First-principles data

At the CHGNet 0.3.0 (machine-learned potential) level, TaWTi2N4 (P3m1, No. 156) shows a conventional cell volume of 163.6 Å³ and a number of formula units Z of 2.
According to r²SCAN, WC-type hafnium monosulfide has a volume of the conventional unit cell (Z = 1) of 34.20 Å³ and a volume per atom of 17.10 Å³.